Computed values

Formula  Space group  Method  Remark  Zone-center LO phonon frequency [cm-1]
TbPO4  I41/amd  B3LYP  the highest of several in any direction  1174